Computed values

We ran PBE on CdZnSb₄ [F222, #22] and found that its cell volume is 734.8 Å³, its number of formula units Z is 4 and its volume per atom is 30.62 Å³.
When Y₅Sc₃P₈ [R-3m, #166] is calculated with r2SCAN, the cell volume (hexagonal axes) is 1028 Å³, the number of formula units Z is 3 and the volume per atom is 21.42 Å³.
We ran r2SCAN on W3Tc [Cmmm] and found that its cell volume is 124.2 Å³ and its number of formula units Z is 2.
When NbMoB [Cmcm, #63] is calculated with r2SCAN, the cell volume is 154.3 Å³ and the number of atoms in the cell is 12.
When K2TiBr4I2 [C2/m] is calculated with SCAN, the cell volume is 619.4 Å³ and the number of atoms in the cell is 18.
We ran GFN1-xTB (tight binding) on zinc-blende AlP [F-43m] and found that its cell volume (Z = 4) is 172.0 Å³.
We ran PBEsol on ScTaO₄ [I-4m2, #119] and found that its cell volume (12 atoms) is 157.4 Å³ and its volume per atom is 13.12 Å³.
When ordered GeS₁.₅Te₀.₅ [Pm, #6] is calculated with r2SCAN+D3(BJ), the cell volume (6 atoms) is 133.4 Å³.
We ran r2SCAN on BaLuP2O8 [P-3m1] and found that its cell volume (12 atoms) is 188.0 Å³.
When CaSn [Cmcm, #63] is calculated with PET-OMat-S (machine-learned potential), the cell volume is 246.4 Å³ and the number of atoms in the cell is 8.
When AuSe2Br6 [P-1] is calculated with rev-vdW-DF2, the cell volume (Z = 1) is 276.0 Å³ and the volume per atom is 30.66 Å³.
When ScCuSSe [C2/m, #12] is calculated with r2SCAN, the cell volume (Z = 4) is 313.5 Å³.
We ran rVV10 on W₂TiMoS₈ [Pmm2, #25] and found that its cell volume is 225.4 Å³, its number of atoms in the cell is 12 and its volume per atom is 18.78 Å³.
When Li₂Nb₃O₃ [Pmma, #51] is calculated with r2SCAN, the cell volume is 176.8 Å³ and the number of atoms in the cell is 16.
We ran optB88-vdW on RbCaBr3 [Pm-3m] and found that its cell volume (Z = 1) is 179.9 Å³.
When BaAuP [I-4m2, #119] is calculated with r2SCAN, the cell volume is 309.8 Å³ and the number of atoms in the cell is 12.
When AgCd₂AlS₄ [C2, #5] is calculated with r2SCAN, the cell volume is 371.9 Å³ and the number of formula units Z is 2.
When NbSe₂Cl₂ [P-1, #2] is calculated with r2SCAN+D3(BJ)-ATM, the cell volume (Z = 2) is 240.2 Å³.
We ran LDA on In4NPAs2 [I-4] and found that its cell volume is 371.9 Å³, its number of formula units Z is 2 and its volume per atom is 23.24 Å³.
When MgHgZnSe₃ [Cm, #8] is calculated with PET-OMAD-S (machine-learned potential), the cell volume is 307.3 Å³ and the number of atoms in the cell is 12.
When CaB₂S₄ [Cccm, #66] is calculated with PBEsol, the cell volume (28 atoms) is 486.5 Å³.
When NbW₂MoTe₈ [P3m1, #156] is calculated with optB86b-vdW, the cell volume is 308.4 Å³ and the number of atoms in the cell is 12.
We ran r2SCAN on LaPdGe [Imm2, #44] and found that its cell volume is 262.2 Å³ and its number of atoms in the cell is 12.
We ran PBEsol on BeZn₃Se₃Te [R3m, #160] and found that its cell volume (hexagonal axes) is 536.7 Å³ and its number of formula units Z is 3.
We ran PBE on CaIBr [I4/m, #87] and found that its cell volume is 1033 Å³ and its number of formula units Z is 8.
We ran PBEsol on Ag₂SnS₂Te [Imm2, #44] and found that its cell volume is 314.3 Å³ and its number of formula units Z is 2.
We ran PET-OMat-S (machine-learned potential) on V₃MoO₆ [R3, #146] (remark: doubtful: it relaxed to a cell whose proportions differ from the given one's by over 8%) and found that its cell volume (hexagonal axes, Z = 3) is 335.7 Å³ and its volume per atom is 11.19 Å³.
When SnGeSb₂Se₅ [R3m, #160] is calculated with r2SCAN+rVV10, the cell volume (hexagonal axes, Z = 3) is 719.1 Å³.
When PbSi₃CGe₃ [Amm2, #38] is calculated with HSE12s, the cell volume (16 atoms) is 303.8 Å³ and the volume per atom is 18.99 Å³.
When alpha-MnS is calculated with SevenNet-l3i5 (machine-learned potential) (remark: not the ground state), the cell volume (8 atoms) is 134.2 Å³.
When Pb(HF)₂(AsF₆)₂ [P-1, #2] is calculated with r2SCAN+rVV10, the cell volume (Z = 1) is 257.6 Å³.
When NbNi [Cmcm, #63] is calculated with MACE-MPA-0 (machine-learned potential), the cell volume (8 atoms) is 117.2 Å³.